monoclinic CaYV$_{2}$O$_{6}$ [P2$_{1}$] by r2SCAN+U → T$_{N}$ 128 K, T$_{MF}$ 225 K, Curie–Weiss temperature 64 K, bandwidth of the spin-wave dispersion 156 meV, maximum spin-wave velocity 14 km/s, lowest magnon velocity 9.1 km/s
triclinic C$_{20}$H$_{10}$CoN$_{12}$ [P$\bar{1}$] by r2SCAN+rVV10 → T$_{N}$ 1.1 K, T$_{MF}$ 8.2 K, Curie–Weiss temperature -8.2 K, bandwidth of the spin-wave dispersion 1.4 meV, maximum spin-wave velocity 1.5 km/s